Computed values

Q: What does r²SCAN+rVV10 give for PdPt4Te8 (palladium platinum telluride) [R-3m, rhombohedral]?
A: The volume-normalized absorption cross section of a small nanosphere in water (400–700 nm) is 21 μm²/μm³ and the volume-normalized absorption cross section of a small nanosphere in water (700–1350 nm) is 4.8 μm²/μm³.

Task: estimate the r²SCAN result for BaZn2B2O6 [P212121, orthorhombic].
Answer: Pugh's ratio B/G 3.12, compressional wave velocity 4.89 km s⁻¹, sound velocity vT (shear mode) 2.32 km s⁻¹, vm 2.61 km s⁻¹, Debye temperature 333 K and theoretical minimum κL 0.98 W/mK

Task: estimate the HSE06 result for Cs3CdGaS4 (cesium cadmium gallium sulfide) [P212121, orthorhombic].
Answer: E_form -1.16 eV atom⁻¹

Q: What does r²SCAN give for intermetallic NbNi4Al5 [P4/mmm, tetragonal]?
A: The lightness in the CIE L*a*b* color space is 76, the CIE a* is 4, the b* is 3 and the C* value in CIELAB color space is 5.

Task: estimate the r²SCAN result for C11b molybdenum digermanide (spin-orbit: if heavy).
Answer: r2SCAN resistivity of a square wire of width 8 nm at 300 K, including any spin-orbit correction 38.7 μΩ-cm

Task: estimate the r²SCAN+U result for LiCoAsO4 (lithium cobalt arsenate) [Pnma, orthorhombic] (at a temperature of 300 K).
Answer: a-axis lattice thermal conductivity of a single 100 nm grain 1.5 W/mK, single-grain lattice thermal conductivity κl (b axis, 100 nm grain) 2.4 W/mK and lattice contribution to the thermal conductivity along c within one grain of size 100 nm 2.1 W/mK

Q: What does LDA give for Sr2GeO4 (strontium orthogermanate) [I4/mmm, tetragonal] (remark: doubtful: it includes the strain energy of another functional's geometry)?
A: The E_form is -2.86 eV atom⁻¹.

Task: estimate the r²SCAN+rVV10 result for Sc5Hf5Ge6 (scandium hafnium germanide) [Amm2, orthorhombic].
Answer: E_form -0.82 eV atom⁻¹

Q: What does r²SCAN give for the strontium–titanium complex (SrHf–TiHf) in m-hafnium dioxide (remark: the host may rearrange around Sr_Hf–Ti_Hf(+1); a lower state of Sr_Hf–Ti_Hf(+1) may be missing; the host may rearrange around Sr_Hf(+1))?
A: The E_bind for (Sr_Hf–Ti_Hf)^{+} formed from Sr_Hf^{+} + Ti_Hf^{0} (positive = bound) is 0.76 eV.

Task: estimate the GW (G0W0@r²SCAN) result for MgMo2O4 (magnesium molybdenum oxide) [Fd-3m, cubic].
Answer: calculated direct band gap 2.29 eV, calculated Eg^SOC 2.29 eV, VBM quasiparticle weight Z 0.72 and quasiparticle weight at the conduction band minimum 0.72

Task: estimate the r²SCAN with HSE06 band edges result for a vacant lithium site (VLi) in Li4UO5 (lithium uranium oxide) [I4/m, tetragonal] (remark: further charges may be stable).
Answer: number of unpaired electrons (q = 0) 1 and number of unpaired electrons (q = -1) 0.00

Q: What does optB88-vdW give for intermetallic SrAu4Bi4 [I4/m, tetragonal] (remark: doubtful: it includes the strain energy of another functional's geometry)?
A: The E_form is -0.21 eV atom⁻¹.